Calculated properties

monoclinic HfO<sub>2</sub>, In-Si pair (InHf–SiHf)
functional: HSE06 hybrid DFT
remark: some electrons of In_Hf–Si_Hf(-2) may be the host's own
(-2/-1) level relative to the valence band maximum: 4.90 eV
(-2/-1) level's depth below the conduction band minimum: 0.79 eV

amorphous Y<sub>2</sub>O<sub>3</sub>, Y-site Al (AlY), site-to-site average
functional: r2SCAN meta-GGA
remark: the same calculation in HSE06 failed its lab check; a learned potential made the glass
(0/+1) level relative to the valence band maximum: 0.19 eV
(-1/0) level relative to the valence band maximum: 3.99 eV

Zn<sub>3</sub>GaAlSe<sub>6</sub> [R3], Se-site F (FSe), site 3a: 0 0 0.63
functional: r²SCAN with HSE06 band edges
remark: further charges may be stable
(-1/+1) level relative to the valence band maximum: 2.40 eV
(-1/+1) level's depth below the conduction band minimum: 0.19 eV

Ag2BeSnS4 [I-4], Sn on Be's site
functional: HSE06 hybrid DFT
remark: further charges may be stable
(0/+2) level relative to the valence band maximum: 1.27 eV
(0/+2) level's depth below the conduction band minimum: 0.81 eV

PtAs<sub>2</sub> [Pa-3], As-site Sn (SnAs)
functional: r²SCAN with HSE06 band edges
(-1/0) level relative to the valence band maximum: 0.00 eV
(-1/0) level's depth below the conduction band minimum: 0.60 eV

ordered ZnTe<sub>0.5</sub>S<sub>0.5</sub> [Cm], antisite S on the Zn sublattice (SZn), site 2a: 0.23 0 0.75
functional: HSE06 hybrid DFT
(0/+1) level relative to the valence band maximum: 0.18 eV
(0/+1) level's depth below the conduction band minimum: 1.92 eV
(-2/0) level relative to the valence band maximum: 1.18 eV
(-2/0) level's depth below the conduction band minimum: 0.92 eV

NaY(PO<sub>4</sub>)F [C2/m], O vacancy defect (VO), Wyckoff 4i, at 0.24 0 0.99 in direct coordinates
functional: HSE06 hybrid DFT
(0/+2) level relative to the valence band maximum: 3.36 eV
(0/+2) level's depth below the conduction band minimum: 4.16 eV
(-2/0) level relative to the valence band maximum: 6.79 eV
(-2/0) level's depth below the conduction band minimum: 0.73 eV

Mg<sub>2</sub>ZnSe<sub>2</sub>S [Cmc2<sub>1</sub>], Zn-site Er (ErZn)
functional: r²SCAN with HSE06 band edges
remark: further charges may be stable; 4f levels left out
(0/+1) level relative to the valence band maximum: 3.31 eV
(0/+1) level's depth below the conduction band minimum: 0.23 eV

15R-ZnS, Zn-site Al (AlZn), site 3a: 0 0 0.27
functional: r²SCAN with HSE06 band edges
remark: further charges may be stable
(0/+1) level relative to the valence band maximum: 3.38 eV
(0/+1) level's depth below the conduction band minimum: 0.04 eV
lab value: ZnS (phase not stated): defect level below the conduction band 180 meV (for Al, donor), defect level below the conduction band 74 meV (for Al, donor, cation site)

Ag<sub>3</sub>BiS<sub>3</sub> [P2<sub>1</sub>/c], S vacancy defect (VS), Wyckoff position 4e at (0.44, 0.66, 0.6)
functional: HSE06 hybrid DFT
remark: further charges may be stable
(0/+2) level relative to the valence band maximum: 0.63 eV
(0/+2) level's depth below the conduction band minimum: 1.25 eV
(-2/0) level relative to the valence band maximum: 1.56 eV
(-2/0) level's depth below the conduction band minimum: 0.32 eV

monoclinic ZnAs<sub>2</sub>, As vacancy defect (VAs), Wyckoff position 4e at (0.39, 0.58, 0.72)
functional: DD-RSH-CAM
remark: further charges may be stable
(0/+1) level relative to the valence band maximum: 0.47 eV
(0/+1) level's depth below the conduction band minimum: 0.46 eV

K2GeAs2 [Ibam], As vacancy
functional: HSE06 hybrid DFT
(0/+1) level relative to the valence band maximum: 0.65 eV
(0/+1) level's depth below the conduction band minimum: 0.92 eV
(-1/0) level relative to the valence band maximum: 0.90 eV
(-1/0) level's depth below the conduction band minimum: 0.67 eV

chalcopyrite BeSiN<sub>2</sub>, N self-interstitial (N<sub>i</sub>)
functional: DD-RSH-CAM
remark: further charges may be stable
(+2/+3) level relative to the valence band maximum: 0.09 eV
(+2/+3) level's depth below the conduction band minimum: 5.72 eV
(+1/+2) level relative to the valence band maximum: 1.14 eV
(+1/+2) level's depth below the conduction band minimum: 4.67 eV
(0/+1) level relative to the valence band maximum: 3.10 eV
(0/+1) level's depth below the conduction band minimum: 2.71 eV

GaAl3P4 [P-43m], P vacancy
functional: HSE06 hybrid DFT
remark: further charges may be stable
(+1/+3) level relative to the valence band maximum: 0.45 eV
(+1/+3) level's depth below the conduction band minimum: 1.86 eV
(-1/+1) level relative to the valence band maximum: 1.58 eV
(-1/+1) level's depth below the conduction band minimum: 0.74 eV

Ca<sub>2</sub>PtSnO<sub>6</sub> [P2<sub>1</sub>/c], O vacancy defect (VO), Wyckoff position 4e at (0.14, 0.2, 0.45)
functional: HSE06 hybrid DFT
(+1/+2) level relative to the valence band maximum: 0.25 eV
(+1/+2) level's depth below the conduction band minimum: 2.50 eV
(0/+1) level relative to the valence band maximum: 1.14 eV
(0/+1) level's depth below the conduction band minimum: 1.61 eV
(-1/0) level relative to the valence band maximum: 2.52 eV
(-1/0) level's depth below the conduction band minimum: 0.24 eV

monoclinic ZrO2 [P21/c], Ca on Zr's site next to Si on Zr's site
functional: r2SCAN meta-GGA
remark: the host may rearrange around Ca_Zr–Si_Zr(0)
(-2/0) level relative to the valence band maximum: 0.80 eV